antiperovskite Sm₃AlC
functional: DFT (r2SCAN)
modulus of rigidity: 55.5 GPa
Young's modulus E: 133 GPa
Poisson's ratio σ: 0.20
calculated density: 6.46 g/cm3
modulus of hydrostatic compression: 73.3 GPa
universal anisotropy: 0.01

C₉H₉CuNO₂S (P-1)
functional: r2SCAN+rVV10
modulus of rigidity: 5.4 GPa
Young's modulus E: 14.3 GPa
Poisson's ratio σ: 0.33
calculated density: 1.94 g/cm3
modulus of hydrostatic compression: 13.5 GPa
universal anisotropy: 3.4